Simulation summary

Task: estimate the HSE06 + spin-orbit coupling result for holes in Te2O3F2 [P-1, #2].
Answer: Seebeck coefficient at 600 K (doping 1e+18 per cm³) 760 μV/K, Seebeck coefficient at 600 K (doping 1e+19 per cm³) 561 μV/K, Seebeck coefficient at 600 K (doping 1e+20 per cm³) 363 μV/K and Seebeck coefficient at 600 K (doping 1e+21 per cm³) 167 μV/K

Q: What does r2SCAN+rVV10 give for PtVSe4 [Cm, #8]?
A: The elastic constant (C11) is 40.9 GPa, the elastic constant (C12) is 17.2 GPa, the elastic constant (C13) is 16.6 GPa, the elastic constant (C22) is 138 GPa, the elastic constant (C23) is 37.3 GPa and the elastic constant (C33) is 117 GPa.

Task: estimate the rev-vdW-DF2 result for CaRuSn [P4/nmm, #129].
Answer: density of states within about 0.2 eV of the Fermi level 0.447 states/eV per atom

Q: What does r2SCAN meta-GGA give for TaRhPt2 [I4/mmm, #139]?
A: The states at the Fermi level is 0.56 per eV per atom.